Compound; Space group; Method; Interband part of Im ε(ω) at a photon energy of 0.5 eV; Interband part of Im ε(ω) at a photon energy of 0.75 eV; Interband part of Im ε(ω) at a photon energy of 1 eV; Interband part of Im ε(ω) at a photon energy of 1.25 eV; Interband part of Im ε(ω) at a photon energy of 1.5 eV; Interband part of Im ε(ω) at a photon energy of 2 eV
Ga₄Ir₄Ca₃; I4̄3m, No. 217; DFT (r2SCAN); 78; 51; 37; 31; 18; 8.2